Calculated properties

Crystal  Space group  experiment  Theory  Result
MgAl2S4  R-3m  -  r2SCAN+rVV10  volumetric mass density 2.39 g/cm³; cohesion energy 4.46 eV atom⁻¹
LiRhRuI6  Fdd2, no. 43  -  r2SCAN+rVV10  volumetric mass density 5.98 g/cm³; energy above the convex hull of competing phases 73 meV/atom; cohesion energy 2.97 eV atom⁻¹
Cd3PI3  Pm, no. 6  -  r2SCAN+rVV10  volumetric mass density 5.02 g/cm³; energy above the convex hull of competing phases 12 meV/atom; cohesion energy 2.20 eV atom⁻¹
BaPd3Ga2  P6/mmm, no. 191  -  r2SCAN  volumetric mass density 8.56 g/cm³; cohesion energy 4.11 eV atom⁻¹; electronic density of states at the Fermi level N(E_F) 0.221 per eV per atom
NiSbS  P213  density 6.65 g/cm³ (ullmannite, specific gravity of mineral)  r2SCAN  volumetric mass density 6.76 g/cm³; energy above the convex hull of competing phases -12 meV/atom; cohesion energy 3.73 eV atom⁻¹; electronic density of states at the Fermi level N(E_F) 0.40 per eV per atom
KVHCl2  Cmcm, no. 63  -  r2SCAN+rVV10  volumetric mass density 2.64 g/cm³; energy above the convex hull of competing phases 85 meV/atom; cohesion energy 3.63 eV atom⁻¹
Cs4HgP2  R-3m  -  r2SCAN  volumetric mass density 4.16 g/cm³; energy above the convex hull of competing phases -75 meV/atom; cohesion energy 1.91 eV atom⁻¹
w-BN  P63mc, no. 186  density 3.48 g/cm³ (wurtzite, 300 K); BN (phase not stated): cohesive energy 6.68 eV per atom (bulk 3D crystal)  r2SCAN  volumetric mass density 3.49 g/cm³; energy above the convex hull of competing phases 78 meV/atom; cohesion energy 6.79 eV atom⁻¹
CaOsCdH6  F-43m, no. 216  -  r2SCAN+D3  volumetric mass density 6.79 g/cm³; energy above the convex hull of competing phases -21 meV/atom
KWOF5  I4mm  -  r2SCAN+rVV10  volumetric mass density 3.06 g/cm³; energy above the convex hull of competing phases 39 meV/atom; cohesion energy 4.99 eV atom⁻¹
Sc2VReC4  P-6m2  -  r2SCAN  volumetric mass density 7.27 g/cm³; energy above the convex hull of competing phases 121 meV/atom; cohesion energy 6.80 eV atom⁻¹; electronic density of states at the Fermi level N(E_F) 0.26 per eV per atom
LiBH4  I-4, no. 82  LiBH4 (Pnma): density 0.67 g/cm³  r2SCAN+rVV10  volumetric mass density 0.73 g/cm³; cohesion energy 3.23 eV atom⁻¹
Mg2AuSn2  P-4m2  -  PBEsol  volumetric mass density 6.63 g/cm³; electronic density of states at the Fermi level N(E_F) 0.45 per eV per atom
Li2MgSn  F-43m, no. 216  -  r2SCAN+rVV10  volumetric mass density 3.39 g/cm³; energy above the convex hull of competing phases -4 meV/atom; cohesion energy 2.53 eV atom⁻¹
CaAu2Zn3  P6/mmm, no. 191  -  r2SCAN  volumetric mass density 9.53 g/cm³; energy above the convex hull of competing phases 5 meV/atom; cohesion energy 2.70 eV atom⁻¹; electronic density of states at the Fermi level N(E_F) 0.36 per eV per atom
CaZn  Pm-3m, no. 221  CaZn (CrB type, Cmcm): density 3.23 g/cm³ (X-ray density, X-ray diffraction)  PBE  volumetric mass density 3.51 g/cm³; energy above the convex hull of competing phases 10 meV/atom; cohesion energy 1.75 eV atom⁻¹; electronic density of states at the Fermi level N(E_F) 0.67 per eV per atom
LiTlCl2  P63mc  -  r2SCAN+rVV10  volumetric mass density 4.53 g/cm³; energy above the convex hull of competing phases 84 meV/atom; cohesion energy 3.24 eV atom⁻¹
SnGeSe2  R3m  -  r2SCAN  volumetric mass density 5.59 g/cm³; cohesion energy 3.32 eV atom⁻¹
NaLiMoO4  P4122  -  r2SCAN  volumetric mass density 3.76 g/cm³; energy above the convex hull of competing phases 21 meV/atom; cohesion energy 5.07 eV atom⁻¹
MnFe2TcO6  R3, no. 146  -  r2SCAN+U  volumetric mass density 5.62 g/cm³; energy above the convex hull of competing phases 22 meV/atom
LiCaAs  P63/mmc, no. 194  -  r2SCAN+rVV10  volumetric mass density 3.30 g/cm³; energy above the convex hull of competing phases 27 meV/atom; cohesion energy 3.51 eV atom⁻¹
CsPO3  P21, no. 4  -  r2SCAN+rVV10  volumetric mass density 3.75 g/cm³; energy above the convex hull of competing phases 23 meV/atom; cohesion energy 5.05 eV atom⁻¹
Li3P2  Immm, no. 71  -  PBEsol  volumetric mass density 1.86 g/cm³; electronic density of states at the Fermi level N(E_F) 0.21 per eV per atom
Cs3AlS3  C2/m, no. 12  -  r2SCAN  volumetric mass density 3.51 g/cm³; energy above the convex hull of competing phases -34 meV/atom; cohesion energy 3.57 eV atom⁻¹